Computed values

According to r2SCAN, hexagonal Ga4LaSr (P6/mmm) has a ΔE_hull of 0.0 meV/atom, a cohesive energy of the solid of 3.56 eV/atom, a N(E_F) of 0.27 per eV per atom, an unrenormalized Sommerfeld coefficient γ_0 of 3.84 mJ/(mol K²) and a density ρ of 5.64 g/cc.